First-principles data

trigonal HfRh₃Zn₂ in P3̄m1
functional: PBEsol+SOC
Eliashberg coupling constant λ: 0.13
share of the total EPC constant due to the three lowest-frequency phonon branches: 30 %
superconducting Tc: 0.00 K
superconducting critical temperature Tc (anisotropic calculation): 0.00 K
Sommerfeld constant γ including the electron-phonon factor (1 + λ): 4.9 mJ/(K² mol of formula units)
total DOS at the Fermi level (both spins): 0.30 per eV per atom

orthorhombic ScAg₃ in Pmmn
functional: r2SCAN meta-GGA
Eliashberg coupling constant λ: 0.21
share of the total EPC constant due to the three lowest-frequency phonon branches: 22 %
superconducting Tc: 0.00 K
superconducting critical temperature Tc (anisotropic calculation): 0.00 K
Sommerfeld constant γ including the electron-phonon factor (1 + λ): 5.0 mJ/(K² mol of formula units)
total DOS at the Fermi level (both spins): 0.44 per eV per atom

tetragonal SrAu₄Cd₂ in I4/mmm
functional: PBEsol+SOC
Eliashberg coupling constant λ: 0.25
share of the total EPC constant due to the three lowest-frequency phonon branches: 23 %
superconducting Tc: 0.00 K
superconducting critical temperature Tc (anisotropic calculation): 0.00 K
Sommerfeld constant γ including the electron-phonon factor (1 + λ): 5.2 mJ/(K² mol of formula units)
total DOS at the Fermi level (both spins): 0.25 per eV per atom

tetragonal SrPd₄P₂ in P4₂/mnm
functional: r2SCAN meta-GGA
Eliashberg coupling constant λ: 0.45
share of the total EPC constant due to the three lowest-frequency phonon branches: 25 %
superconducting Tc: 0.47 K
superconducting critical temperature Tc (anisotropic calculation): 0.60 K
McMillan Tc: 0.58 K
Allen-Dynes superconducting critical temperature: 0.59 K

Heusler LiNi₂Ge
functional: r2SCAN meta-GGA
Eliashberg coupling constant λ: 0.36
share of the total EPC constant due to the three lowest-frequency phonon branches: 60 %
superconducting Tc: 0.00 K
superconducting critical temperature Tc (anisotropic calculation): 0.19 K
Sommerfeld constant γ including the electron-phonon factor (1 + λ): 7.5 mJ/(K² mol of formula units)
total DOS at the Fermi level (both spins): 0.59 per eV per atom

trigonal ScMg₂Rh₃ in P3̄m1
functional: r2SCAN meta-GGA
Eliashberg coupling constant λ: 0.13
share of the total EPC constant due to the three lowest-frequency phonon branches: 33 %
superconducting Tc: 0.00 K
superconducting critical temperature Tc (anisotropic calculation): 0.00 K
Sommerfeld constant γ including the electron-phonon factor (1 + λ): 6.4 mJ/(K² mol of formula units)
total DOS at the Fermi level (both spins): 0.40 per eV per atom

tetragonal Y₂RuAl₄Ge₂ in I4/mmm
functional: r2SCAN meta-GGA
Eliashberg coupling constant λ: 0.40
share of the total EPC constant due to the three lowest-frequency phonon branches: 16 %
superconducting Tc: 0.38 K
superconducting critical temperature Tc (anisotropic calculation): 0.69 K
McMillan Tc: 0.44 K
Allen-Dynes superconducting critical temperature: 0.45 K

cubic La₆Mg₂₃P in Fm3̄m
functional: r2SCAN meta-GGA
Eliashberg coupling constant λ: 0.50
share of the total EPC constant due to the three lowest-frequency phonon branches: 28 %
superconducting Tc: 0.79 K
superconducting critical temperature Tc (anisotropic calculation): 0.81 K
McMillan Tc: 0.96 K
Allen-Dynes superconducting critical temperature: 0.99 K

rhombohedral Mo₂AlC in R3m
functional: r2SCAN meta-GGA
Eliashberg coupling constant λ: 0.38
share of the total EPC constant due to the three lowest-frequency phonon branches: 47 %
superconducting Tc: 0.32 K
superconducting critical temperature Tc (anisotropic calculation): 0.36 K
McMillan Tc: 0.36 K
Allen-Dynes superconducting critical temperature: 0.37 K